* UO3 (Pm-3m), U vacancy: r2SCAN with HSE06 band edges (remark: The perfect crystal gains by a distortion that a defect or a carrier set off in another calculation, so it is probably unstable at 0 K, and these numbers are for the undistorted form) unpaired electrons (charge +1) 1, unpaired electrons (charge 0) 0.00, unpaired electrons (charge -2) 2, unpaired electrons (charge -6) 0.00
* MoSeS (P-3m1), Mo vacancy: r2SCAN+rVV10 with HSE06 band edges unpaired electrons (charge +1) 1
* chromatite (CaCrO4), N-on-O substitution (N_{O}): r2SCAN with HSE06 band edges unpaired electrons (charge +3) 0.00, unpaired electrons (charge +2) 1, unpaired electrons (charge +1) 0.00, unpaired electrons (charge 0) 1, unpaired electrons (charge -1) 0.00
* CaGa2O4 (Pna21, orthorhombic), F-on-O substitution (F_{O}), 4a (0.09, 0.13, 0.52): r2SCAN with HSE06 band edges unpaired electrons (charge +1) 0.00, unpaired electrons (charge 0) 1, unpaired electrons (charge -1) 0.00